DFT results

We ran r²SCAN on Co3Ni4 (I4/mmm) and found that its volume of the conventional unit cell is 148.3 Å³ and its number of formula units Z is 2. We ran GGA-PBEsol on intermetallic MgPtCuPb (F-43m) and found that its volume of the conventional unit cell (Z = 4) is 279.0 Å³. We ran r²SCANh on intermetallic YCu₂ (Imma) and found that its volume of the conventional unit cell (12 atoms) is 213.0 Å³. We ran PET-OMATPES (a learned potential that was trained on r²SCAN), at its own relaxed structure and not DFT's on nickel boride (Ni₃B) (Pnma) and found that its volume of the conventional unit cell (16 atoms) is 146.4 Å³. We ran HSE on rubidium vanadium selenide (RbVSe₂) (I-4m2) and found that its volume of the conventional unit cell (Z = 2) is 231.7 Å³ and its volume per atom is 28.97 Å³. When Na4Ag2BiAs (Amm2) is calculated with r²SCAN, the volume of the conventional unit cell is 401.1 Å³ and the number of atoms in the cell is 16. When cubic MoO₃ is calculated with PET-OMAD-S (machine-learned potential), the volume of the conventional unit cell is 54.48 Å³, the number of formula units Z is 1 and the volume per atom is 13.62 Å³. We ran r²SCAN on intermetallic GdCuIn (P-62m) and found that its volume of the conventional unit cell is 192.0 Å³ and its number of atoms in the cell is 9.